Task: estimate the r2SCAN + SOC result for tetragonal Fe2NiPt9 in P4/mmm.
Answer: magnetocrystalline anisotropy constant -1.23 MJ/m³, MAE -0.45 meV per magnetic atom and net spin magnetization 0.74 T

Task: estimate the r2SCAN + SOC result for rhombohedral Zr2FeIr3 in R-3m.
Answer: magnetocrystalline anisotropy constant 7.33 MJ/m³ and MAE 4.5 meV per magnetic atom

Q: What does r2SCAN + SOC give for hexagonal Zr3Fe3NiGe2 in P-62m?
A: The magnetocrystalline anisotropy constant is -0.24 MJ/m³, the MAE is -0.053 meV per magnetic atom and the net spin magnetization is 0.59 T.

Q: What does r2SCAN + SOC give for ReB2-type manganese diboride?
A: The magnetocrystalline anisotropy constant is -0.16 MJ/m³ and the MAE is -0.024 meV per magnetic atom.

Task: estimate the r2SCAN + SOC result for tetragonal Fe6GaAl in P4/mmm.
Answer: magnetocrystalline anisotropy constant 0.24 MJ/m³, MAE 0.024 meV per magnetic atom, anisotropy field 0.34 T, magnetic hardness parameter 0.31, theoretical (BH)_max 381 kJ/m³ and net spin magnetization 1.74 T

Q: What does r2SCAN + SOC give for monoclinic Tl2TcBr4Cl2 in C2/m?
A: The magnetocrystalline anisotropy constant is 0.61 MJ/m³ and the MAE is 0.96 meV per magnetic atom.

Q: What does r2SCAN + SOC give for FeSn2F11 in Ibam?
A: The magnetocrystalline anisotropy constant is 0.0020 MJ/m³ and the MAE is 0.0023 meV per magnetic atom.

Task: estimate the r2SCAN + SOC result for tetragonal TiCrPd6 in P4/mmm.
Answer: magnetocrystalline anisotropy constant 0.083 MJ/m³ and MAE 0.062 meV per magnetic atom